Simulation summary

Q: What does r2SCAN give for orthorhombic GaYLa2 (Cmcm, No. 63)?
A: The ρλ along the worst axis is 41.4 ×10⁻¹⁶ Ω m² and the degree of transport spin polarisation is 23 %.

Task: estimate the r²SCAN+rVV10 result for SnTe (Pnma) (-3% biaxial strain in the (100) plane, other dimensions held).
Answer: min. optical phonon freq. at Γ (imag. as negative) 21.71 cm⁻¹

Task: estimate the r2SCAN result for monoclinic Ru3LuO9 (P21/m, No. 11).
Answer: largest on-site spin moment (sphere-integrated) 1.18 μ_B and energy difference E_non-AM − EAM between the most stable non-altermagnetic and altermagnetic orders -6.8 meV per magnetic atom

Q: What does PBEsol give for wurtzite zinc sulfide (P63mc, No. 186) (+3% biaxial strain in the (11-20) plane, other dimensions held)?
A: The min. optical phonon freq. at Γ (imag. as negative) is 73.73 cm⁻¹.

Q: What does r2SCAN give for monoclinic ordered Sc0.25Al0.75N (Cm, No. 8) (remark: signs depend on the cell's orientation)?
A: The piezoelectric coefficient d11 is -6.1 pC/N, the piezoelectric coefficient d12 is 2.9 pC/N, the piezoelectric coefficient d13 is 0.9 pC/N, the piezoelectric coefficient d15 is -14.8 pC/N, the piezoelectric coefficient d24 is 3.8 pC/N and the piezoelectric coefficient d26 is 1.5 pC/N.

Task: estimate the r²SCAN with the gap of HSE06, with independent particles result for Gd3GaO6 (Cmc21).
Answer: Im(ñ) of the film at 193 nm 0.34 and real part of the film's complex refractive index at 193 nm 2.60

Q: What does r2SCAN give for a neutral vacant Sn site (site 2 of 2) in trigonal Sn3Ca9O2 (P-3m1, No. 164) (28-atom cell)?
A: The total magnetic moment per cell is 2 μ_B and the maximum local spin moment is 0.071 μ_B.

Q: What does r²SCAN+SOC give for orthorhombic GaLi3Rb2O4 (Ibam, No. 72)?
A: The valence-band spin splitting is 0.00 meV, the spin-splitting parameter α of the valence band is 0.00 eV Å, the CB spin splitting is 0.00 meV and the coefficient α of the linear-in-k spin splitting in the conduction band is 0.00 eV Å.

Q: What does HSE06 give for Sn-site Cr in cubic Sn4Zn3BaO12 (Im-3, No. 204)?
A: The (2+/+) charge transition level above the VBM is 0.28 eV, the (2+/+) charge transition level below the CBM is 2.67 eV, the (+/0) charge transition level above the VBM is 0.66 eV, the (+/0) charge transition level below the CBM is 2.29 eV, the (0/-) charge transition level above the VBM is 1.53 eV and the (0/-) charge transition level below the CBM is 1.43 eV.

Task: estimate the r2SCAN result for orthorhombic CuBi2KS4 (Cmc21, No. 36).
Answer: average K Bader charge 0.84 e, average Bi Bader charge 1.36 e, average Cu Bader charge 0.47 e and average S Bader charge -1.01 e

Q: What does PBE0 give for Hf on Si's site next to a vacancy of Si in beta-Si3N4 (P63/m) (remark: the host may rearrange around Hf_Si–v_Si(-2); Hf_Si–v_Si(-4) may not be converged; Hf_Si–v_Si can rearrange into a lower defect)?
A: The (2-/4-) charge transition level above the VBM is 3.20 eV.

Q: What does r²SCAN+rVV10 give for monoclinic Rb3PCl6 (P21/c, No. 14)?
A: The minimum P–Cl interatomic distance is 2.42 Å and the minimum Rb–Cl interatomic distance is 3.12 Å.

Q: What does r2SCAN give for monoclinic ordered CsHg0.75Zn0.25In0.5Al0.5Te3 (C2/c, No. 15) (temperature: 300)?
A: The 4ph scattering rate Γ_4ph normalised by the total rate for heat-carrying modes at room temperature (BTE with r2SCAN force constants) is 26.1 % and the phonon MFP at 50% of cumulative κL at room temperature from the Boltzmann transport equation with r2SCAN is 16.4 nm.

Task: estimate the HSE06+SOC result for holes in hexagonal Ta4SrO11 (P6322, No. 182).
Answer: maximum S²σ/τ at room temperature 6.9 ×10¹⁰ W/(m K² s) and maximum S²σ/τ at 900 K 18 ×10¹⁰ W/(m K² s)

Q: What does r2SCAN give for tetragonal ZnPt2Ti (I4/mmm, No. 139)?
A: The EFG tensor eigenvalue Vzz for Ti is -0.56 ×10²¹ V/m², the Ti-site field-gradient asymmetry parameter is 0.00, the modulus of the titanium nuclear quadrupole coupling e²Qq/h is 3.35 MHz, the highest zero-field quadrupole resonance frequency of the Ti nuclei is 0.717 MHz and the Zn-site field-gradient asymmetry parameter is 0.00.

Task: estimate the r2SCAN result for trigonal Zn4Pt3Pd2 (P-3m1, No. 164).
Answer: ε2^inter(0.5 eV) 73, ε2^inter(0.75 eV) 67, ε2^inter(1 eV) 40, ε2^inter(1.25 eV) 27, ε2^inter(1.5 eV) 21 and ε2^inter(2 eV) 14

Task: estimate the r²SCAN+rVV10 result for monoclinic NpK2S3 (C2/m, No. 12).
Answer: electron effective mass me* along the a direction 5.4 mₑ

Q: What does r²SCAN+U+rVV10 give for monoclinic vanadium(IV) sulfate (C2/m, No. 12) (at 300 K)?
A: The lattice thermal conductivity along the a axis within a single 100 nm grain is 1.2 W/(m K).

Task: estimate the r²SCAN+SOC result for triclinic C11H6ClMnO4S (P-1, No. 2).
Answer: valence-band spin splitting 0.00 meV, spin-splitting parameter α of the valence band 0.00 eV Å, CB spin splitting 0.00 meV and coefficient α of the linear-in-k spin splitting in the conduction band 0.00 eV Å

Q: What does r²SCAN+rVV10 give for triclinic Ga2RuO7 (P1, No. 1)?
A: The volume is 11.6 Å³/atom.

Q: What does PBEsol give for cubic HfSr6O8 (Fm-3m, No. 225)?
A: The bulk modulus B is 93 GPa.

Task: estimate the r2SCAN result for tetragonal Pt4Sc4Y5 (I4/m, No. 87).
Answer: EFG tensor eigenvalue Vzz for Sc 4.07 ×10²¹ V/m², Sc-site field-gradient asymmetry parameter 0.10, modulus of the scandium nuclear quadrupole coupling e²Qq/h 21.6 MHz and highest zero-field quadrupole resonance frequency of the Sc nuclei 4.63 MHz

Task: estimate the r2SCAN result for tetragonal GaCo4Fe3 (P4/mmm, No. 123).
Answer: volume-normalized absorption cross section of a small nanosphere in water (400–700 nm) 13 μm²/μm³ and volume-normalized absorption cross section of a small nanosphere in water (700–1350 nm) 5.4 μm²/μm³

Task: estimate the r2SCAN result for tetragonal Al4Pd3Ca2Si (P-4m2, No. 115).
Answer: density ρ 4.74 g/cm^3

Q: What does HSE06 give for cubic RhBaCsF6 (F-43m, No. 216)?
A: The calculated minimum direct energy gap is 4.64 eV and the bandgap calculated with spin–orbit coupling (SOC) is 4.54 eV.

Task: estimate the PBEsol result for trigonal Zn2YbP2 (P-3m1, No. 164) (remark: 4f levels left out).
Answer: E_Hill 118.5 GPa, elastic stiffness c12 51.66 GPa, elastic stiffness c13 44.44 GPa, elastic stiffness c33 132.1 GPa and elastic stiffness c44 43.55 GPa

Task: estimate the r2SCAN result for HoPd2Si (Pnma).
Answer: elastic stiffness constant C11 193 GPa, elastic stiffness constant C12 114 GPa, elastic stiffness constant C13 106 GPa, elastic stiffness constant C22 244 GPa, elastic stiffness constant C23 95.5 GPa and elastic stiffness constant C33 197 GPa

Experiment gives Pt (fcc, Fm-3m) a plasma energy of 5.15 eV (optical).
Q: What does r2SCAN give for hexagonal close-packed platinum?
A: The bare intraband plasma frequency ħω_p is 8.53 eV, the smallest principal value of unscreened ħω_p is 8.19 eV, the plasmonic quality factor −ε1/ε2 at 633 nm is 1.2, the solar absorptance αs (opaque) is 21 %, the light transmittance τv of a 10 nm layer is 22 % and the spectral width of the hyperbolic regime is 0.00 eV.

Task: estimate the r²SCAN+U+rVV10 shifted to the HSE06 gap result for triclinic Sn2CrF6 (P-1, No. 2).
Answer: static index of refraction (electronic only) 1.79, ε_inf 3.20, real part of the complex refractive index at 589 nm 1.84, birefringence in the long-wavelength limit 0.137, Δn at 589 nm 0.166 and Abbe number (νd) 22

Q: What does PBEsol, with HSE06's band energies give for trigonal Sn3AgPt2Th2Tm (P3m1, No. 156) (carriers: holes)?
A: The full-matrix-element hole mobility along the axis where it is largest is 490 cm2/V·s, the μh ⊥ c (tetragonal, trigonal or hexagonal) is 490 cm2/V·s, the c-axis hole mobility (tetragonal, trigonal or hexagonal crystal) is 220 cm2/V·s, the hole mobility weighted by the density-of-states effective mass to the power 3/2 is 280 cm2/V·s, the hole transport relaxation time τh is 96 fs and the magnitude of the thermoelectric power α for hole doping of 10¹⁸ cm⁻³ within that model is 420 uV/K.

Q: What does r²SCAN+SOC give for conduction electrons in tetragonal ordered Mg0.75Zn0.25O (P4/mmm, No. 123)?
A: The absolute Seebeck coefficient S(T = 900 K) at doping level N = 1e+18 cm⁻³ is -503 uV/K, the absolute Seebeck coefficient S(T = 900 K) at doping level N = 1e+19 cm⁻³ is -307 uV/K and the absolute Seebeck coefficient S(T = 900 K) at doping level N = 1e+20 cm⁻³ is -132 uV/K.

Task: estimate the r²SCAN+rVV10 result for orthorhombic CH5NTeZn (Pbca, No. 61).
Answer: ratio of bulk to shear moduli (K/G) 2.02, longitudinal elastic wave velocity (vl) 2.85 km/s, shear sound velocity 1.56 km/s, Debye velocity 1.74 km/s, Debye temperature TD 225 K and minimum lattice contribution to the thermal conductivity 0.63 W/(m K)